Calculated properties

Ti3PtPb4O12 in I4mm, substitutional Tl impurity at the Pb site; DFT (r2SCAN); total Huang-Rhys (HR) factor of the defect centre: 21.5
K2Cd2O3 in P21/c, N on O's site; DFT (r2SCAN); total Huang-Rhys (HR) factor of the defect centre: 9.3
Pb4PtZr3O12 in R3c, Tl on Pb's site; DFT (r2SCAN); total Huang-Rhys (HR) factor of the defect centre: 32.3